* UZrO₄ (space group P1̄, no. 2): r2SCAN meta-GGA ρ_calc 8.36 g/cm³, cohesive energy E_c 7.41 eV per atom
* BeZnS₂ (space group P4̄m2, no. 115), uniaxial strain ε = -0.5% along [100]: GGA-PBE theoretical band gap 3.13 eV
* Cs₃(TeO₃)I (space group R3m, no. 160): r2SCAN meta-GGA ρ_calc 4.22 g/cm³, energy relative to competing phases 39 meV per atom, cohesive energy E_c 3.38 eV per atom
* La3ONS2 (space group C2/m): r2SCAN meta-GGA volume 23.1 A^3/atom